Crystal; Space group; Method; Total spin moment [μB per formula unit]
Yb2ZrS4; #139; r2SCAN meta-GGA; 0.00